Computed values

With GGA-PBEsol, we obtain for Hf2TiZrN4 in I-4m2 a lowest optical phonon at the zone centre (negative if imaginary) of 127.3 cm⁻¹, a resistivity from phonons at 300 K (in the basal plane) of 16.96 μΩ cm, a resistivity from phonons at 300 K (along c) of 22.08 μΩ cm, an electron-phonon coupling constant λ of 0.804 and an electrons' mean free path at 300 K of 4.089 nm.
Calculations on CuZn2InSe4 in I-42m with r2SCAN+rVV10 yield a formation energy of -0.68 eV/atom.